DFT results

* V5Si3 in P63/mcm: r²SCAN constant-volume heat capacity (Cv, 50 K) 16.8 J/(mol K), constant-volume heat capacity (Cv, 100 K) 69.6 J/(mol K), constant-volume heat capacity (Cv, 200 K) 140.8 J/(mol K), constant-volume heat capacity (Cv, 298 K) 168.0 J/(mol K), constant-volume heat capacity (Cv, 600 K) 191.2 J/(mol K), constant-volume heat capacity (Cv, 1000 K) 196.0 J/(mol K); vs expt.: V5Si3 (I4/mcm): heat capacity = 171.12 J/(mol K) (298.15 K)